DFT results

With r²SCAN, we obtain for the (023) surface plane of Zr3Ni intermetallic in Cmcm, orthorhombic (no spin) a specific surface energy of 1.83 J/m².
With HSE, we obtain for CuAs2O6 in C2/m a calculated band gap of 3.65 eV.
With r²SCAN, we obtain for the (112) surface plane of titanium cobalt tin selenide Ti2Co2SnSe in P-4m2, tetragonal (no spin) a surface ionization potential of 4.29 eV.
With revTPSS, we obtain for the rubidium potassium cadmium oxide RbKCdO2 in I4mm, tetragonal (+3% biaxial strain in the (001) plane) a cell volume per atom of 24.7 Å³/atom.
With r²SCAN, we obtain for the (11-20) surface plane of strontium indium tin oxide SrIn2SnO6 in R-3, rhombohedral (8.3 Å film) a surface ionization potential of 6.68 eV.
With r2SCAN+rVV10, we obtain for the barium zinc manganese selenide BaZnMnSe3 in Cmcm, orthorhombic (at 300 K) a median group speed of heat-carrying modes in the direction of poorest heat conduction of 1.1 km/s and a median lifetime of heat-carrying phonons along the direction of lowest thermal conductivity of 4.0 ps.
With r2SCAN+rVV10, we obtain for a-Ge–Si–P–Se (16 at.% Ge, 11 at.% Si, 6 at.% P and 67 at.% Se) (remark: a learned potential made the glass) a density ρ of 3.707 g/cm^3, a modulus of elasticity in tension of 12.282 GPa, a mean coordination number ⟨r⟩ of 2.593, a mean nearest-neighbour bond distance of 2.336 Å and a per-atom formation energy of -0.229 eV per atom.
Calculations on Cd2Pb2S2SeTe in Amm2 (on the lattice of Cd2Hg2S2SeTe) with LDA (remark: doubtful: the gap is so narrow that the bands may be crossed or inverted) yield a calculated smallest direct gap of 0.494 eV.
Calculations on the niobium nickel arsenide NbNi7As2 in I4/mmm, tetragonal with r²SCAN yield an interband ε2 at 3 eV of 15 and an interband ε2 at 5 eV of 6.8.
With r²SCAN, we obtain for the strontium copper nitride SrCuN in Pnma, orthorhombic a me* along b of 0.20 m_0, an effective electron mass in the a direction of 0.35 m_0 and an electron mass parallel to the c-axis of 0.44 m_0.
With r²SCAN, we obtain for the cobalt beryllium boride Co4Be3B in P4/mmm, tetragonal a spectral width of the hyperbolic region of 0.00 eV, a CIELAB chroma of 2, a lightness index L* of 77.1, a CIE a* of -1, a color coordinate b* of 2 and a lowest plasma energy ħω_p over all polarisations of 3.93 eV.
Calculations on a missing terbium atom in Tb3WO6(BO3) in P63, hexagonal with HSE (remark: further charges may be stable; 4f levels left out) yield a triple acceptor level (2-/3-) above Ev of 1.89 eV and a triple acceptor level (2-/3-) below Ec of 2.97 eV.